Simulation summary

With r2SCAN+rVV10, against HSE06's band edges, we obtain for a bismuth-for-selenium substitution (Bi_Se) in CdAlAsSe (R3m, rhombohedral) a donor transition level below the conduction band minimum of 1.62 eV, an acceptor ionisation energy (EA − EV) of 1.11 eV and an ionization energy of the deepest defect level, measured from the nearer band edge of 0.90 eV.
Calculations on V₃Ti on top of a-HfO₂ with r2SCAN (remark: a learned potential made the glass; this method failed a lab check: effective work function on HfO₂) yield an effective work function (EWF) of 3.59 eV.
With PBEsol+DMFT at 600 K with a fixed double counting, we obtain for Sc₂ZrFe₃Ge₃ (Pnma, orthorhombic) (double counting: fixed, bands: pbesol, kelvin: 600) a magnetic-ion character at the poorer band edge in DMFT, set to 0 if gapless or if a wide band determines the gap of 0.00 %.
Calculations on Ni₄BPb (P4/mmm, tetragonal) with r2SCAN yield an average volume per atom of 12.8 Å³/atom.